Simulation summary

MACE-MPA-0 (machine-learned potential) run on Ba2 O6 Pb1 Ti1 (P4/mmm) finished: conventional cell volume = 147.5 Å³, number of atoms in the cell = 10
r2SCAN+rVV10 run on In1 Se1 Te1 (P21/c) finished: conventional cell volume = 367.9 Å³, number of atoms in the cell = 12
r²SCAN run on N8 Na4 Np3 Sc1 (C2/m) finished: conventional cell volume (32 atoms) = 449.3 Å³
N12 run on Al1 Pd2 (C2/m) finished: conventional cell volume (12 atoms) = 174.8 Å³
r²SCAN run on Ga1 In3 Sb4 (I-42m) finished: conventional cell volume = 536.4 Å³, number of formula units Z = 2
PBE+U run on Ca1 Fe4 Sb12 (Im-3) finished: conventional cell volume = 855.4 Å³, number of formula units Z = 2
GGA-PBEsol run on Cd2 O5 Sr3 (Immm) finished: conventional cell volume = 318.4 Å³, number of atoms in the cell = 20
r2SCAN+D3(BJ)-ATM run on SbI3ClF7 (P1) finished: conventional cell volume = 291.7 Å³, number of atoms in the cell = 12
r²SCAN run on Co6HfTaTiSi6 (Fmm2) finished: conventional cell volume (60 atoms) = 761.1 Å³, volume per atom = 12.69 Å³
SCAN run on Li2MgZnAs2 (P-4m2) finished: conventional cell volume = 109.3 Å³, number of atoms in the cell = 6, volume per atom = 18.22 Å³
GGA-PBEsol run on Ge2 Hf1 Ti1 (P21/m) finished: conventional cell volume = 134.2 Å³, number of formula units Z = 2
r2SCAN+rVV10 run on Nb3Te4 (P63/m) finished: conventional cell volume (Z = 2) = 364.1 Å³